First-principles data

CaRu$_{4}$P$_{12}$ skutterudite, 99Ru Mössbauer parameters by r2SCAN meta-GGA → chemical isomer shift of Ru relative to ruthenium metal -0.22 mm/s, quadrupole coupling eQV_zz at the Ru site 0.75 mm/s, electric field gradient V$_{zz}$ at Ru 9.71 ×10²¹ V/m², Ru quadrupolar asymmetry parameter η$_{Q}$ 0.00
Ru$_{2}$AlGe in P4/mmm, 99Ru Mössbauer parameters by r2SCAN meta-GGA → chemical isomer shift of Ru relative to ruthenium metal -0.53 mm/s, quadrupole coupling eQV_zz at the Ru site -0.24 mm/s, electric field gradient V$_{zz}$ at Ru -3.11 ×10²¹ V/m², Ru quadrupolar asymmetry parameter η$_{Q}$ 0.12
Ru(Se$_{2}$O$_{5}$)(SeO$_{4}$) in Cc, 99Ru Mössbauer parameters by r2SCAN meta-GGA → chemical isomer shift of Ru relative to ruthenium metal -0.30 mm/s, quadrupole coupling eQV_zz at the Ru site 1.12 mm/s, electric field gradient V$_{zz}$ at Ru 14.5 ×10²¹ V/m², Ru quadrupolar asymmetry parameter η$_{Q}$ 0.36
Y$_{2}$Ru$_{2}$Sn in Immm, 99Ru Mössbauer parameters by r2SCAN meta-GGA → chemical isomer shift of Ru relative to ruthenium metal 0.04 mm/s, quadrupole coupling eQV_zz at the Ru site 0.10 mm/s, electric field gradient V$_{zz}$ at Ru 1.35 ×10²¹ V/m², Ru quadrupolar asymmetry parameter η$_{Q}$ 0.63
Hf2Ta3Ru in P63/mmc, 99Ru Mössbauer spectrum by r2SCAN meta-GGA → chemical isomer shift of Ru relative to ruthenium metal 0.22 mm/s, quadrupole coupling eQV_zz at the Ru site 0.37 mm/s, electric field gradient V$_{zz}$ at Ru 4.83 ×10²¹ V/m², Ru quadrupolar asymmetry parameter η$_{Q}$ 0.00
TbRu2CP in #63, 99Ru Mössbauer spectrum by r2SCAN meta-GGA → chemical isomer shift of Ru relative to ruthenium metal -0.26 mm/s, quadrupole coupling eQV_zz at the Ru site 0.39 mm/s, electric field gradient V$_{zz}$ at Ru 5.09 ×10²¹ V/m², Ru quadrupolar asymmetry parameter η$_{Q}$ 0.87
Ru$_{2}$MnGa in P4/mmm, 99Ru Mössbauer parameters by r2SCAN meta-GGA → chemical isomer shift of Ru relative to ruthenium metal -0.37 mm/s, quadrupole coupling eQV_zz at the Ru site 0.14 mm/s, electric field gradient V$_{zz}$ at Ru 1.83 ×10²¹ V/m², Ru quadrupolar asymmetry parameter η$_{Q}$ 0.89
Hf$_{3}$Ru$_{2}$Ag in P4/mmm, 99Ru Mössbauer parameters by r2SCAN meta-GGA → chemical isomer shift of Ru relative to ruthenium metal -0.03 mm/s, quadrupole coupling eQV_zz at the Ru site -0.05 mm/s, electric field gradient V$_{zz}$ at Ru -0.66 ×10²¹ V/m², Ru quadrupolar asymmetry parameter η$_{Q}$ 0.00
YRuIr2B in P4/mmm, 99Ru Mössbauer spectrum by r2SCAN meta-GGA → chemical isomer shift of Ru relative to ruthenium metal -0.43 mm/s, quadrupole coupling eQV_zz at the Ru site -0.29 mm/s, electric field gradient V$_{zz}$ at Ru -3.71 ×10²¹ V/m², Ru quadrupolar asymmetry parameter η$_{Q}$ 0.00
SrRu$_{2}$Al$_{2}$B in P4/mmm, 99Ru Mössbauer parameters by r2SCAN meta-GGA → chemical isomer shift of Ru relative to ruthenium metal -0.27 mm/s, quadrupole coupling eQV_zz at the Ru site 0.60 mm/s, electric field gradient V$_{zz}$ at Ru 7.79 ×10²¹ V/m², Ru quadrupolar asymmetry parameter η$_{Q}$ 0.60
Rb$_{3}$RuOF$_{5}$ in I4mm, 99Ru Mössbauer parameters by r2SCAN meta-GGA → chemical isomer shift of Ru relative to ruthenium metal -0.43 mm/s, quadrupole coupling eQV_zz at the Ru site 0.50 mm/s, electric field gradient V$_{zz}$ at Ru 6.44 ×10²¹ V/m², Ru quadrupolar asymmetry parameter η$_{Q}$ 0.00
TaMnRu$_{2}$ in P4/mmm, 99Ru Mössbauer parameters by r2SCAN meta-GGA → chemical isomer shift of Ru relative to ruthenium metal -0.12 mm/s, quadrupole coupling eQV_zz at the Ru site -0.38 mm/s, electric field gradient V$_{zz}$ at Ru -4.85 ×10²¹ V/m², Ru quadrupolar asymmetry parameter η$_{Q}$ 0.10
Mg$_{2}$RuZn in Imm2, 99Ru Mössbauer parameters by r2SCAN meta-GGA → chemical isomer shift of Ru relative to ruthenium metal -0.49 mm/s, quadrupole coupling eQV_zz at the Ru site 0.51 mm/s, electric field gradient V$_{zz}$ at Ru 6.54 ×10²¹ V/m², Ru quadrupolar asymmetry parameter η$_{Q}$ 0.44
YNiRuB$_{2}$ in I$\bar{4}$m2, 99Ru Mössbauer parameters by r2SCAN meta-GGA → chemical isomer shift of Ru relative to ruthenium metal 0.04 mm/s, quadrupole coupling eQV_zz at the Ru site 0.52 mm/s, electric field gradient V$_{zz}$ at Ru 6.72 ×10²¹ V/m², Ru quadrupolar asymmetry parameter η$_{Q}$ 0.00
ScZrRuAg in P4mm, 99Ru Mössbauer parameters by r2SCAN meta-GGA → chemical isomer shift of Ru relative to ruthenium metal 0.02 mm/s, quadrupole coupling eQV_zz at the Ru site 0.16 mm/s, electric field gradient V$_{zz}$ at Ru 2.05 ×10²¹ V/m², Ru quadrupolar asymmetry parameter η$_{Q}$ 0.00
ScRuIrAl in F$\bar{4}$3m, 99Ru Mössbauer parameters by r2SCAN meta-GGA → chemical isomer shift of Ru relative to ruthenium metal -0.42 mm/s, quadrupole coupling eQV_zz at the Ru site 0.00 mm/s
Y4Ni3Ru in P4/mmm, 99Ru Mössbauer spectrum by r2SCAN meta-GGA → chemical isomer shift of Ru relative to ruthenium metal -0.10 mm/s, quadrupole coupling eQV_zz at the Ru site 0.30 mm/s, electric field gradient V$_{zz}$ at Ru 3.82 ×10²¹ V/m², Ru quadrupolar asymmetry parameter η$_{Q}$ 0.00